Computed values

Calculations on FeCoNi2 (I4/mmm) (+2.4% biaxial strain in the (001) plane) with AM05 yield a density of electronic states g(E) within roughly 0.2 eV on either side of the Fermi level of 0.873 states/eV per atom, a ⟨vF⟩ of 2.760 10⁵ m/s, a spin polarisation in the vicinity of the Fermi level of -64.68 % and a maximum local spin moment of 2.733 Bohr magnetons.

Calculations on Ag4Au3Mg2 (C2/m, no. 12) (under 20 GPa) with LDA yield a density of electronic states g(E) within roughly 0.2 eV on either side of the Fermi level of 0.222 states/eV per atom.

Calculations on RuSn5U (P4/mmm, no. 123) with HSE06 yield a density of electronic states g(E) within roughly 0.2 eV on either side of the Fermi level of 0.440 states/eV per atom, a spin polarisation in the vicinity of the Fermi level of 26.44 % and a maximum local spin moment of 2.255 Bohr magnetons.

Calculations on Bi5InSr2 (I4/mmm, no. 139) with HSE06 yield a density of electronic states g(E) within roughly 0.2 eV on either side of the Fermi level of 0.507 states/eV per atom.

Calculations on NbPt2Se4Te2 (Cm) (+1% uniaxial strain along [010]) with LDA yield a density of electronic states g(E) within roughly 0.2 eV on either side of the Fermi level of 0.487 states/eV per atom.

Calculations on AlPd2Pt (P4/mmm, no. 123) (same cell size and shape as PtPd2In) with LAK yield a density of electronic states g(E) within roughly 0.2 eV on either side of the Fermi level of 0.815 states/eV per atom and a ⟨vF⟩ of 3.594 10⁵ m/s.

Calculations on Al3Ni (Pmmm, no. 47) with r2SCAN+rVV10 yield a density of electronic states g(E) within roughly 0.2 eV on either side of the Fermi level of 0.387 states/eV per atom and a ⟨vF⟩ of 7.529 10⁵ m/s.

With r²SCAN, we obtain for Ca3Cd2As4 (C2/m) a density of electronic states g(E) within roughly 0.2 eV on either side of the Fermi level of 0.085 states/eV per atom, a G_VRH of 27.79 GPa, a Young's modulus (Voigt–Reuss–Hill average) of 70.45 GPa, a ν_VRH of 0.268, a vL (polycrystal) of 4.221 km/s and a transverse wave speed cT in a polycrystalline solid of 2.378 km/s.

With optB88-vdW, we obtain for Ga3Ir2Ti3 (P-62m, no. 189) a density of electronic states g(E) within roughly 0.2 eV on either side of the Fermi level of 0.413 states/eV per atom.

With PBEsol, we obtain for Fe5Ni3 (Cmmm, no. 65) a density of electronic states g(E) within roughly 0.2 eV on either side of the Fermi level of 1.010 states/eV per atom, a spin polarisation in the vicinity of the Fermi level of -27.33 % and a maximum local spin moment of 2.422 Bohr magnetons.

Calculations on HfInSn (Cmcm, no. 63) with vdW-DF-cx yield a density of electronic states g(E) within roughly 0.2 eV on either side of the Fermi level of 0.493 states/eV per atom.

Calculations on Nb2Re7 (P-3m1, no. 164) (same cell size and shape as V2Re7) with rSCAN yield a density of electronic states g(E) within roughly 0.2 eV on either side of the Fermi level of 0.759 states/eV per atom.

With r²SCAN, we obtain for Cu2Ge4La3 (C2/m, no. 12) ([100] axis strained uniaxially by -1.2%) a density of electronic states g(E) within roughly 0.2 eV on either side of the Fermi level of 0.422 states/eV per atom, a strain energy Es of 1.451 meV per atom and a σ (uniaxial, tension positive) of -1.551 GPa.

Calculations on YbAu3B2 (P6/mmm) (on the lattice of YbRh3B2) with MS2 yield a density of electronic states g(E) within roughly 0.2 eV on either side of the Fermi level of 0.366 states/eV per atom.

Calculations on AlPt2SrTi (I-4m2, no. 119) with PBEsol yield a density of electronic states g(E) within roughly 0.2 eV on either side of the Fermi level of 1.041 states/eV per atom, a G_VRH of 29.75 GPa, a Young's modulus (Voigt–Reuss–Hill average) of 81.83 GPa, an elastic stiffness c11 of 127.1 GPa, an elastic stiffness c12 of 97.15 GPa and an elastic stiffness c13 of 94.42 GPa.

Calculations on BiHf6In (Pm-3, no. 200) with AM05 yield a density of electronic states g(E) within roughly 0.2 eV on either side of the Fermi level of 1.171 states/eV per atom.

With optB86b-vdW, we obtain for MoTa4 (C2/m, no. 12) a density of electronic states g(E) within roughly 0.2 eV on either side of the Fermi level of 1.061 states/eV per atom.

Calculations on the (001) face of Au3LaSr (Cmcm, no. 63) (slab thickness = 4.6 Å) with r²SCAN yield a density of electronic states g(E) within roughly 0.2 eV on either side of the Fermi level of 0.673 states/eV per atom.

With WC, we obtain for AsBiTl2 (I-42d, no. 122) (same cell size and shape as In2AsBi) a density of electronic states g(E) within roughly 0.2 eV on either side of the Fermi level of 0.139 states/eV per atom.

With HSE06, we obtain for AlCuZr2 (P4/mmm, no. 123) a density of electronic states g(E) within roughly 0.2 eV on either side of the Fermi level of 0.404 states/eV per atom and a ⟨vF⟩ of 5.866 10⁵ m/s.

Calculations on NbW2Mo3 (Cmmm) with HISS yield a density of electronic states g(E) within roughly 0.2 eV on either side of the Fermi level of 0.336 states/eV per atom.

Calculations on NbS4Se2Sn2 (C2/m, no. 12) (biaxially strained by +1.5% in the (001) plane) with r2SCAN+D3(BJ) yield a density of electronic states g(E) within roughly 0.2 eV on either side of the Fermi level of 0.246 states/eV per atom, a strain energy Es of 2.855 meV per atom and a mean in-plane normal stress in the tension-positive convention of 1.213 GPa.

Calculations on As3In4N (P3m1, no. 156) (under 3 GPa) with r2SCAN+SOC yield a density of electronic states g(E) within roughly 0.2 eV on either side of the Fermi level of 0.065 states/eV per atom.

Calculations on Zr4RuSi4 (C2/m) with HSE06 yield a density of electronic states g(E) within roughly 0.2 eV on either side of the Fermi level of 0.311 states/eV per atom.

Calculations on Ta3MoSi2C2 (P3m1) (on the lattice of Ta3MoGa2C2) with r2SCAN+SOC yield a density of electronic states g(E) within roughly 0.2 eV on either side of the Fermi level of 0.495 states/eV per atom.

With optB88-vdW, we obtain for Si4SrY (I-4m2, no. 119) a density of electronic states g(E) within roughly 0.2 eV on either side of the Fermi level of 0.305 states/eV per atom.

With BEEF-vdW, we obtain for Al4NiPtRh2 (R-3m, no. 166) (applied [1-100]–[0001] shear of +4.5%) a density of electronic states g(E) within roughly 0.2 eV on either side of the Fermi level of 0.512 states/eV per atom, a strain energy Es of 1.100 meV per atom and a σ_shear of 0.747 GPa.

With vdW-DF2, we obtain for TiV2CrC4 (R3m) (+1.5% biaxial strain in the (0001) plane) a density of electronic states g(E) within roughly 0.2 eV on either side of the Fermi level of 0.619 states/eV per atom.

With WC, we obtain for HgTa3 (Pm-3n, no. 223) a density of electronic states g(E) within roughly 0.2 eV on either side of the Fermi level of 1.543 states/eV per atom.

With PBEsol, we obtain for Rh2SnY (I4/mmm, no. 139) a density of electronic states g(E) within roughly 0.2 eV on either side of the Fermi level of 0.376 states/eV per atom, a ⟨vF⟩ of 5.570 10⁵ m/s, a G_VRH of 56.05 GPa, a Young's modulus (Voigt–Reuss–Hill average) of 150.0 GPa, an elastic stiffness c11 of 208.8 GPa and an elastic stiffness c12 of 115.7 GPa.

Calculations on Al4CoNi3 (Pmmm, no. 47) with PBEsol yield a density of electronic states g(E) within roughly 0.2 eV on either side of the Fermi level of 0.495 states/eV per atom.

Calculations on Au2NiSn (R3m, no. 160) (applied [1-100]–[0001] shear of +1.8%) with MS0 yield a density of electronic states g(E) within roughly 0.2 eV on either side of the Fermi level of 0.554 states/eV per atom and a ⟨vF⟩ of 6.203 10⁵ m/s.